| formula | symmetry | system | functional | result |
|---|---|---|---|---|
| BaPt2Au4 | I4/mmm | - | r2SCAN | formation energy relative to the convex hull 102 meV per atom; cohesive energy 4.24 eV atom⁻¹; D(E_F) 0.40 per eV per atom; unenhanced Sommerfeld coefficient γ 6.58 mJ/(mol K²); ρ 15.74 g cm⁻³; DFT+SOC formation energy -0.357 eV atom⁻¹ |
| Ti4GeC2Bi | P-6m2, hexagonal | (11-20) surface, 4.7 Å film | PBEsol+DMFT | electronic specific heat coefficient 10.504 mJ/(mol K²) |
| Sr2CaZnN | P4/mmm, tetragonal | - | r2SCAN+rVV10 | formation energy relative to the convex hull 79 meV per atom; cohesive energy 3.01 eV atom⁻¹; D(E_F) 0.36 per eV per atom; unenhanced Sommerfeld coefficient γ 4.25 mJ/(mol K²); ρ 3.70 g cm⁻³ |
| Fe3As | Pm-3m | - | r2SCAN | formation energy relative to the convex hull 7 meV per atom; cohesive energy 4.27 eV atom⁻¹; D(E_F) 0.39 per eV per atom; unenhanced Sommerfeld coefficient γ 3.64 mJ/(mol K²); ρ 7.89 g cm⁻³ |
| CrMn2Pt | P4/mmm, tetragonal | - | PBEsol+DMFT | electronic specific heat coefficient 38.456 mJ/(mol K²) |
| CaZrBi2 | R-3m, rhombohedral | - | r2SCAN+rVV10 | formation energy relative to the convex hull 0.0 meV per atom; cohesive energy 4.06 eV atom⁻¹; D(E_F) 0.21 per eV per atom; unenhanced Sommerfeld coefficient γ 2.04 mJ/(mol K²); ρ 7.71 g cm⁻³; DFT+SOC formation energy -0.725 eV atom⁻¹ |
| Y3MgSn2 | Immm | - | PET-OMat, harmonic, on a structure that the potential relaxed and DFT didn't | first phononic band gap edge ratio from a machine-learned interatomic potential (upper/lower, 1 when there is no gap) 1.1; zero-point energy from a machine-learned potential 23.6 meV per atom; harmonic lattice entropy at 298 K from ML force field phonons 236.4 J/(mol K) |
| Co2Al3 | P-3m1, trigonal | - | PBEsol+DMFT | electronic specific heat coefficient 13.695 mJ/(mol K²) |